DFT results

crystal & symmetry & functional & result \\
\hline
tetragonal ordered SrPd2Sn1.5Ge0.5 & P-4m2 & r2SCAN & unscreened intraband plasma energy 4.95 eV; unscreened plasma energy (minimum over polarisation directions) 3.22 eV; lowest plasmon energy 12.03 eV; −ε′/ε″ (633 nm) 1.3; total solar absorptance of an opaque surface 31 %; visible transmittance T_vis at a film thickness of 10 nm 48 % \\
orthorhombic ordered Mg1.5Zn4.5Au & Immm & r2SCAN & unscreened intraband plasma energy 6.28 eV; unscreened plasma energy (minimum over polarisation directions) 5.94 eV; lowest plasmon energy 11.97 eV; −ε′/ε″ (633 nm) 0.95; total solar absorptance of an opaque surface 22 %; visible transmittance T_vis at a film thickness of 10 nm 19 % \\
rhombohedral ZrScB24 & R-3m & r2SCAN & unscreened intraband plasma energy 5.23 eV; unscreened plasma energy (minimum over polarisation directions) 4.75 eV; lowest plasmon energy 1.76 eV; optical transparency window width ΔE above the plasmon 0.00 eV; total solar absorptance of an opaque surface 47 %; visible transmittance T_vis at a film thickness of 10 nm 55 % \\
Sc8P3OS4 & R-3m & r2SCAN & unscreened intraband plasma energy 3.79 eV; unscreened plasma energy (minimum over polarisation directions) 3.31 eV; lowest plasmon energy 1.90 eV; optical transparency window width ΔE above the plasmon 0.00 eV; total solar absorptance of an opaque surface 50 %; visible transmittance T_vis at a film thickness of 10 nm 68 % \\
orthorhombic Al2Ga9Mg3 & Immm & r2SCAN & unscreened intraband plasma energy 6.91 eV; unscreened plasma energy (minimum over polarisation directions) 5.69 eV; lowest plasmon energy 13.91 eV; −ε′/ε″ (633 nm) 0.74; total solar absorptance of an opaque surface 20 %; visible transmittance T_vis at a film thickness of 10 nm 9 % \\
rhombohedral La2CF & R3m & r2SCAN & unscreened intraband plasma energy 3.53 eV; unscreened plasma energy (minimum over polarisation directions) 1.51 eV; lowest plasmon energy 4.91 eV; interband transition threshold 0.77 eV; optical transparency window width ΔE above the plasmon 0.00 eV; total solar absorptance of an opaque surface 63 % \\
monoclinic Al3BaGe2 & C2/m & r2SCAN & unscreened intraband plasma energy 2.17 eV; unscreened plasma energy (minimum over polarisation directions) 1.34 eV; lowest plasmon energy 12.58 eV; total solar absorptance of an opaque surface 48 %; visible transmittance T_vis at a film thickness of 10 nm 17 %; bandwidth of hyperbolic dispersion 0.00 eV \\
tetragonal AgPdIrLa2 & P4/nmm & r2SCAN & unscreened intraband plasma energy 3.78 eV; unscreened plasma energy (minimum over polarisation directions) 2.56 eV; lowest plasmon energy 10.74 eV; total solar absorptance of an opaque surface 46 %; visible transmittance T_vis at a film thickness of 10 nm 25 %; bandwidth of hyperbolic dispersion 0.00 eV \\
LaPtSi & I41md & r2SCAN & unscreened intraband plasma energy 3.04 eV; unscreened plasma energy (minimum over polarisation directions) 2.66 eV; lowest plasmon energy 13.78 eV; −ε′/ε″ (633 nm) 0.28; total solar absorptance of an opaque surface 48 %; visible transmittance T_vis at a film thickness of 10 nm 44 % \\
Y3Pt5 & Cmmm & r2SCAN & unscreened intraband plasma energy 4.27 eV; unscreened plasma energy (minimum over polarisation directions) 3.94 eV; lowest plasmon energy 12.53 eV; −ε′/ε″ (633 nm) 0.31; total solar absorptance of an opaque surface 41 %; visible transmittance T_vis at a film thickness of 10 nm 26 % \\
Sc3Pd7Si4 & C2/m & r2SCAN & unscreened intraband plasma energy 2.81 eV; unscreened plasma energy (minimum over polarisation directions) 2.33 eV; lowest plasmon energy 17.24 eV; total solar absorptance of an opaque surface 43 %; visible transmittance T_vis at a film thickness of 10 nm 24 %; bandwidth of hyperbolic dispersion 0.00 eV \\
trigonal La3P2S & P-3m1 & r²SCAN+rVV10 & unscreened intraband plasma energy 3.68 eV; unscreened plasma energy (minimum over polarisation directions) 3.40 eV; lowest plasmon energy 1.27 eV; optical transparency window width ΔE above the plasmon 0.50 eV; total solar absorptance of an opaque surface 63 %; visible transmittance T_vis at a film thickness of 10 nm 57 % \\
hexagonal Au2Ni3Sr & P6/mmm & r2SCAN & unscreened intraband plasma energy 4.09 eV; unscreened plasma energy (minimum over polarisation directions) 3.49 eV; lowest plasmon energy 9.89 eV; −ε′/ε″ (633 nm) 0.26; total solar absorptance of an opaque surface 41 %; visible transmittance T_vis at a film thickness of 10 nm 27 % \\
orthorhombic GaPt2Ca2 & Immm & r2SCAN & unscreened intraband plasma energy 4.50 eV; unscreened plasma energy (minimum over polarisation directions) 2.87 eV; lowest plasmon energy 11.86 eV; −ε′/ε″ (633 nm) 0.05; total solar absorptance of an opaque surface 42 %; visible transmittance T_vis at a film thickness of 10 nm 43 % \\
tetragonal ZnAuBa2 & P4/mmm & r2SCAN & unscreened intraband plasma energy 4.61 eV; lowest plasmon energy 8.78 eV; −ε′/ε″ (633 nm) 0.44; total solar absorptance of an opaque surface 41 %; visible transmittance T_vis at a film thickness of 10 nm 46 %; bandwidth of hyperbolic dispersion 0.00 eV \\
tetragonal Ni2BaSbAs & P4/nmm & r2SCAN & unscreened intraband plasma energy 4.00 eV; unscreened plasma energy (minimum over polarisation directions) 1.84 eV; lowest plasmon energy 12.60 eV; −ε′/ε″ (633 nm) 0.28; total solar absorptance of an opaque surface 48 %; visible transmittance T_vis at a film thickness of 10 nm 53 % \\